First-principles data

| formula | space group | method | unit-cell volume (10 atoms) [Å³] |
|---|---|---|---|
| Mn$_{7}$GeN$_{2}$ | P4/mmm | r²SCAN | 126.5 |